Simulation summary

An isolated sheet of V₃Te₂ (vanadium telluride) (#139) (3 monolayers) was studied in r2SCAN+D3(BJ), where its vacuum work function equals 3.9 eV. The (001) face of Fe₇Co intermetallic (#71) (terminated by 2 Fe, with 2 Fe and 2 Fe beneath) was studied in r²SCAN, where its vacuum work function equals 4.9 eV. The (0001) face of LuAgSn intermetallic (#189) (Ag₃Sn₂-terminated, with Lu₃Sn beneath) was studied in r²SCAN, where its vacuum work function equals 4.8 eV. The (001) face of Fe₂Pt₂Ni₅ intermetallic (#12) (thickness t = 6.2 Å) was studied in r²SCAN, where its vacuum work function equals 5.0 eV. The (010) face of Mg₂MnPd₆ intermetallic (#62) was studied in r²SCAN, where its vacuum work function equals 4.3 eV. Within r²SCAN, the (201̄) face of Pr₂CuSi (praseodymium copper silicide) (#11) is found to have a vacuum work function of 2.6 eV. The (010) surface of Ca2Pd2Si (Fdd2) (ending in half a plane of Ca over 2 Pd) was studied in r²SCAN, where its vacuum work function equals 3.1 eV. the O3-NaTiO₂(0001) surface was studied in r²SCAN, where its vacuum work function equals 2.9 eV. Within r²SCAN, the (111) surface of FeNiIr2 (I-4m2) is found to have a vacuum work function of 4.9 eV. Within r²SCAN, the (10-10) surface of InTaSe2 (P-6m2) (ending in InSe2 over Ta) is found to have a vacuum work function of 5.2 eV. The (101) face of ZnCoPdO₄ (zinc cobalt palladium oxide) (#74) (Co-terminated, with Zn beneath) was studied in r²SCAN, where its vacuum work function equals 2.9 eV. The (110) face of SrReF₆ (strontium rhenium fluoride) (#225) (thickness t = 9.2 Å) was studied in PBEsol, where its vacuum work function equals 4.2 eV. Within r²SCAN, the (130) face of TaZnAl intermetallic (#63) is found to have a vacuum work function of 4.5 eV. Within r²SCAN, the CrMn₂GeC(101) surface (#140) (terminated by half a plane of C, with Mn beneath) is found to have a vacuum work function of 4.5 eV. Within r²SCAN, the (100) face of Ir₂BeAl intermetallic (#225) is found to have a vacuum work function of 4.5 eV. The (101) surface of TaW2Mo (Immm) (ending in Mo over W) was studied in r²SCAN, where its vacuum work function equals 3.6 eV. The (11-20) surface of NiAuIn2 (P-3m1) (6.2 Å film) was studied in HSE06 (remark: doubtful), where its vacuum work function equals 4.2 eV. Within r²SCAN, the Ti₅Al₂C₃ MAX phase(011̄2) surface is found to have a vacuum work function of 4.0 eV. Within HSE06, the (100) surface of InAu7Ge2 (I4/mmm) (8.7 Å film) (remark: doubtful: the cells may differ in a second way, such as a distortion that only some of them made, so their differences needn't come from the stated change) is found to have a vacuum work function of 4.5 eV. Within r²SCAN, the (202̄1) face of MnCo₃ intermetallic (#194) is found to have a vacuum work function of 4.5 eV. Within HSE06+D3(BJ), an isolated sheet of TaSnS₄ (tantalum tin sulfide) (#12) (5 monolayers) (remark: doubtful) is found to have a vacuum work function of 5.8 eV. the V₆SiSb(111) surface (#200) (terminated by half a plane of Si, with 3 V beneath) was studied in r²SCAN, where its vacuum work function equals 4.0 eV. The (100) face of BaIrRhP₂ (barium iridium rhodium phosphide) (#119) (thickness t = 3.9 Å) was studied in HISS (remark: doubtful: the cells may differ in a second way, such as a distortion that only some of them made, so their differences needn't come from the stated change), where its vacuum work function equals 4.5 eV. Within r²SCAN, the (110) face of MnCu₇ intermetallic (#225) (MnCu₃-terminated, with 4 Cu beneath) is found to have a vacuum work function of 4.1 eV.